Computed values

vdW-DF-cx run on GeN2Sr (space group I-42d) (remark: doubtful) finished: hole conductivity effective mass (directional harmonic mean) = 1.029 m_0
r²SCAN run on zavaritskite (BiFO) (space group P4/nmm), (001) facet, terminated by F over Bi finished: surface energy = 0.2 J/m^2
r²SCAN run on LaMgGeH (space group P4/nmm) finished: 4p orbital population per Ge atom (occupied states) = 3.7, band center ε_4p − E_F of occupied Ge states = -2.36 eV, 1s orbital population per H atom (occupied states) = 1.1, band center ε_1s − E_F of occupied H states = -4.74 eV
r2SCAN+rVV10 run on ScRh3(100)/Ag3PO4(100) (remark: this method failed a lab check: work of separation) finished: interface separation energy = 2.90 J/m^2
r²SCAN run on O3PbTe (space group P4_1) finished: computed min. direct gap = 3.48 eV, computed E_g^SOC = 2.99 eV
GGA-PBEsol run on cubic perovskite KNbO3, at 8 GPa finished: effective mass of electrons = 0.37 m_0
r²SCAN run on As2LaRh3 (space group C2/m) finished: bulk resistivity times mean free path along the axis where the product is largest = 81.3 ×10⁻¹⁶ Ω m²
HSE run on 2H-AlN, defect pair of calcium replacing aluminum and beryllium replacing aluminum (remark: the host may rearrange around Be_Al–Ca_Al(+2); the host may rearrange around Be_Al–Ca_Al(+1)) finished: (2+/+) charge transition level above the VBM = 0.08 eV, (2+/+) charge transition level below the CBM = 5.51 eV
r²SCAN run on CaCuN (space group P4/mmm) finished: EFG tensor eigenvalue V_zz for Ca = 8.73 ×10²¹ V/m², asymmetry parameter of the electric field gradient at Ca = 0.00, Ca quadrupolar coupling magnitude = 8.61 MHz, highest nuclear quadrupole resonance frequency of calcium = 1.85 MHz, EFG tensor eigenvalue V_zz for Cu = -9.69 ×10²¹ V/m², asymmetry parameter of the electric field gradient at Cu = 0.00
r²SCAN run on Ag2Cr2O7(100) surface (space group P-1), terminated by O over O and O, from the bulk band edges finished: conduction band minimum below the vacuum level = 5.6 eV
r²SCAN run on NiPt3 (space group Pnma) finished: crystallographic density D_x = 18.5 g/cc
r²SCAN run on O6WYb2 (space group P2/c) finished: 2p orbital population per O atom (occupied states) = 4.9, centroid of the occupied O 2p PDOS (E_VBM = 0) = -2.85 eV